Computed values

r2SCAN+U predicts that MnOF (#12) has a root-mean-square displacement of Mn along one axis at 0 K of 0.039 Å, a root-mean-square displacement of O along one axis at 0 K of 0.056 Å and a root-mean-square displacement of F along one axis at 0 K of 0.061 Å.
G0W0 with spin-orbit coupling gives GaGeO3 (#162) a computed bandgap of 4.76 eV.
HSE predicts that KInC2O6 (R-3) has a computed minimum vertical band gap of 6.081 eV.
rMS-RPBEl predicts that Sr2TiAlO6 (Fm-3m) has a V/N of 11.8 A^3/atom.